- Ge₅Si (P31m), arsenic substituting for silicon (As_Si), dopant: As, 8.33%: PBEsol computed gap between filled and empty levels 0.000 eV
- β-GaSe (P63/mmc), Al substituting for Se, 1 in 16: HSE06+D3(BJ) computed gap between filled and empty levels 0.000 eV
- Ga7NAs6 (I-4m2), In substituting for Ga (site 2 of 4), 1 in 14: PBEsol+D3(BJ) computed gap between filled and empty levels 0.064 eV
- NaAuS₂O₈ (P2₁/c), neutral oxygen vacancy (V_O) (site 1 of 4), supercell of 48 atoms: r²SCAN+rVV10 computed gap between filled and empty levels 1.856 eV
- SnGe12Si (R3m), neutral Ge vacancy (site 9 of 12), 42-atom cell: HSE06 computed gap between filled and empty levels 0.000 eV
- Chevrel-phase Mo₃Se₄, gold substituting for molybdenum (Au_Mo), 1 out of 12: optB88-vdW computed gap between filled and empty levels 0.000 eV
- LiSr₂AgO₄ (lithium strontium silver oxide) (P4/mmm), neutral silver vacancy (V_Ag), supercell of 32 atoms: HSE06 computed gap between filled and empty levels 1.105 eV, net spin moment of the cell 3 μB, largest spin moment on one atom 0.665 μB
- Ga₈PAs₆Sb (Pm), neutral arsenic vacancy (V_As) (site 1 of 6), supercell of 32 atoms: HSE06 computed gap between filled and empty levels 0.000 eV
- ordered Sn₀.₃₇₅Ge₀.₃₇₅Si₀.₂₅ (Pmm2), carbon substituting for silicon (C_Si) (next to 2 Ge and 2 Sn), 1 out of 8: HSE12s computed gap between filled and empty levels 0.028 eV
- Cu₃Nb₂O₈ (copper niobium oxide) (P1̄), scandium substituting for copper (Sc_Cu) (site 2 of 2), dopant: Sc, 16.7%: HSE12 (remark: not the ground state) computed gap between filled and empty levels 2.724 eV, net spin moment of the cell 4 μB, largest spin moment on one atom 0.790 μB